Calculated properties

GaSc2BP4 (Pm) by r²SCAN → cell volume V 138.9 Å³, number of formula units Z 1
PtAu2MoO6 (Pbca) by r²SCAN → cell volume 1047 Å³, number of atoms in the cell 80
InGa3AsSb3 (Cm) by PET-MAD-S 1.6 (machine-learned potential) → unit cell volume 377.1 Å³, number of formula units Z 2, volume per atom 23.57 Å³
Nb6AlSiC4 (P-6m2) by revPBE → volume of the conventional unit cell (Z = 1) 160.5 Å³
Mg2BrI3 (Pm) by r2SCAN+rVV10 → volume of the conventional unit cell 195.5 Å³, number of formula units Z 1, volume per atom 32.58 Å³
SrSb2Te4 (Cmcm) by r2SCAN+rVV10 → volume of the unit cell 953.1 Å³, number of formula units Z 4
CrMo2O5 (P-1) by r2SCAN+U → cell volume 183.2 Å³, number of formula units Z 2
RuS2 (Pnnm) by GGA-PBEsol → volume of the conventional unit cell (Z = 2) 89.89 Å³
Mo2PS2 (R-3m) by PBE+D3(BJ) → unit-cell volume (hexagonal axes) 236.6 Å³, number of atoms in the cell 15, volume per atom 15.78 Å³
KBa2AsO5 (Immm) by GGA-PBEsol → cell volume V (Z = 2) 286.1 Å³
Na3ClF2 (P-3m1) by HSE → unit cell volume (6 atoms) 93.44 Å³, volume per atom 15.57 Å³
CoW (Pm-3m) by DFT-LDA (remark: not the ground state; doubtful) → unit-cell volume (Z = 1) 25.31 Å³, volume per atom 12.66 Å³